Computed values

formula	space group	case	experiment	functional	result
Ag<sub>3</sub>GaI<sub>4</sub>	P2	-	-	r2SCAN+rVV10	formation energy from the elements -0.31 eV/atom
Ge<sub>9</sub>C	Cm	neutral Ge monovacancy (V<sub>Ge</sub>) (site 4 of 5), 30-site supercell, μ_Ge at the Ge-rich limit	-	PBEsol	energy of formation 2.03 eV
Y<sub>3</sub>PdZn<sub>3</sub>Ge<sub>2</sub>	P31m	neutral Y monovacancy (V<sub>Y</sub>), supercell size: 54 atoms, reference: pure elements	-	PET-OMat-S (machine-learned potential)	energy of formation 3.18 eV
Sr<sub>2</sub>Si<sub>2</sub>Se<sub>5</sub>	P2<sub>1</sub>/c	P on the Se site (P<sub>Se</sub>), Wyckoff 4e, x = 0.09, y = 0.08, z = 0.94	-	r2SCAN+rVV10 with HSE06 band edges	zero-phonon line for electron capture in charge state 0 1.96 eV; relaxation energy for electron capture in charge state 0 0.43 eV; ⟨ħω⟩ (e⁻ capture, initial q = 0) 32 meV; lower bound on the electron–phonon coupling strength (Huang–Rhys S) for electron capture at defect charge 0 13.5; classical electron capture barrier for charge state 0 1.36 eV; peak photon energy emitted if electron capture by the 0 charge state is radiative 1.53 eV
RbAu<sub>3</sub>Ga<sub>2</sub>	Pnma	-	-	r²SCAN	NN Au–Ga separation 2.57 Å; NN Rb–Au separation 3.51 Å
Sc<sub>2</sub>Co<sub>2</sub>Sn<sub>2</sub>C	C2/m	-	-	r²SCAN	elastic constant C<sub>46</sub> -1.5 GPa
LuAlO3	Imma	-	LuAlO3 (perovskite, Pnma): density 8.3 g/cm³ (single crystal, Ce-activated)	r²SCAN	energy above the convex hull 57 meV per atom; cohesive energy of the solid 6.85 eV/atom; volumetric mass density 8.37 g/cc
BaCN<sub>2</sub>	Pnma	-	BaCN2 (orthorhombic, Pn21a or Pnma): density 3.11 g/cm³ (single crystal, X-ray density, X-ray diffraction)	r²SCAN	energy above the convex hull 0.0 meV per atom; cohesive energy of the solid 5.75 eV/atom; volumetric mass density 3.74 g/cc
CsRbAlGaS<sub>4</sub>	C2	-	-	PET-OMAD-S (machine-learned potential)	compression modulus 15 GPa
Ag(NH<sub>3</sub>)Br	P2<sub>1</sub>/m	-	-	r2SCAN+rVV10	mean net atomic charge of Ag from Bader analysis 0.48 e; mean net atomic charge of N from Bader analysis -1.14 e; mean net atomic charge of H from Bader analysis 0.42 e; mean net atomic charge of Br from Bader analysis -0.58 e
Sr<sub>3</sub>LaPd<sub>4</sub>	P4/mmm	-	-	r²SCAN	5d orbital population per La atom (occupied states) 2.2; E<sub>F</sub>-referenced center of mass of the occupied La 5d partial DOS -2.51 eV; 4f orbital population per La atom (occupied states) 0.2; E<sub>F</sub>-referenced center of mass of the occupied La 4f partial DOS -2.57 eV; 4d orbital population per Pd atom (occupied states) 9.6; E<sub>F</sub>-referenced center of mass of the occupied Pd 4d partial DOS -2.72 eV
KCr<sub>3</sub>Se<sub>3</sub>	P6<sub>3</sub>/m	-	-	r²SCAN	abs(C<sub>Q</sub>) for Cr 10.2 MHz; highest pure quadrupole resonance frequency of chromium 5.67 MHz; V<sub>zz</sub> at the Se nucleus -6.20 ×10²¹ V/m²; (V<sub>xx</sub> − V<sub>yy</sub>)/V<sub>zz</sub> at the Se site 0.39
Mg<sub>2</sub>Al<sub>2</sub>Se<sub>4</sub>S	P-3m1	-	-	r2SCAN+rVV10	energy above the convex hull 29 meV per atom; cohesive energy of the solid 4.02 eV/atom; volumetric mass density 3.70 g/cc
Yb3Co2H12	P-3m1	-	-	r²SCAN	CIE 1976 lightness 42; CIELAB red-green coordinate a* -1; CIE b* -9; chroma C* 9
C<sub>8</sub>H<sub>8</sub>I<sub>2</sub>NO<sub>2</sub>Rh	P-1	-	-	r2SCAN+rVV10	2p orbital population per N atom (occupied states) 2.5; N 2p-band center vs. VBM (occupied states) -6.29 eV; 1s orbital population per H atom (occupied states) 0.6; H 1s-band center vs. VBM (occupied states) -6.24 eV; 4d orbital population per Rh atom (occupied states) 8.1; Rh 4d-band center vs. VBM (occupied states) -1.93 eV
CoAg<sub>2</sub>Cu<sub>2</sub>	I4/mmm	biaxially strained by +2% in the (001) plane	-	r²SCAN	net spin moment 0.36 μ_B/atom